crystal	space group	system	functional	HSE06 electron effective mass along the lightest direction [m₀]	maximum eigenvalue of the electron effective mass tensor at the HSE06 level [m₀]	assured m*_DOS,e (HSE06) [m₀]	Nv*K* (electrons, HSE06)	assured Nv*K* for electrons (HSE06)	minimum vertical separation between the two lowest conduction bands near the CBM (HSE06) [eV]
trigonal Zn₄Sb₂O₉	P3̄c1	carriers: electrons	DFT-HSE06	0.26	0.26	0.26	1	1	1.29